First-principles data

Calculations on MgKGeSe<sub>3</sub> (No. 8) with PBE yield a unit cell volume (Z = 4) of 674.4 Å³. With PBEsol, we obtain for ordered Cu<sub>3</sub>VS<sub>2</sub>Te<sub>0.5</sub>Se<sub>1.5</sub> (No. 8) a unit cell volume of 652.0 Å³ and a number of atoms in the cell of 32. With PBEsol, we obtain for bcc Au (remark: doubtful) a unit cell volume of 34.72 Å³ and a number of atoms in the cell of 2. Calculations on Ga<sub>4</sub>MgBa (No. 191) with r2SCAN yield a volume of the conventional unit cell (Z = 1) of 137.3 Å³ and a volume per atom of 22.88 Å³. Calculations on Re<sub>3</sub>N (No. 187) with PBEsol yield a cell volume (4 atoms) of 48.35 Å³. With PBE, we obtain for In<sub>2</sub>O<sub>3</sub> (No. 160) a volume of the conventional unit cell (hexagonal axes) of 208.1 Å³ and a number of atoms in the cell of 15. With PBE, we obtain for GaPtAg<sub>2</sub> (No. 216) a conventional cell volume (16 atoms) of 263.6 Å³. With SevenNet-0 (machine-learned potential), we obtain for Ca2AlN4 (I4/mmm) a cell volume of 180.7 Å³, a number of formula units Z of 2 and a volume per atom of 12.91 Å³. With PET-MAD-S 1.6 (machine-learned potential), we obtain for AuBa (No. 62) a conventional cell volume of 265.5 Å³ and a number of formula units Z of 4. Calculations on KPb6MoS24 (Pm) with r2SCAN+rVV10 yield a unit cell volume of 822.4 Å³ and a number of atoms in the cell of 32. Calculations on CoFePI (No. 25) with r2SCAN+rVV10 yield a volume of the unit cell of 74.27 Å³ and a number of formula units Z of 1. With r2SCAN+U, we obtain for Ag<sub>2</sub>MnB<sub>2</sub>O<sub>6</sub> (No. 148) a volume of the conventional unit cell (hexagonal axes, 33 atoms) of 347.2 Å³.